First-principles data

compound; symmetry; method; result
ZnSiO₃; C2/m, #12; GGA-PBEsol; cell volume (20 atoms) 190.0 Å³
In₄Se₃S; P3m1, #156; rev-vdW-DF2; "volume of the unit cell 233.7 Å³; number of formula units Z 1; volume per atom 29.22 Å³"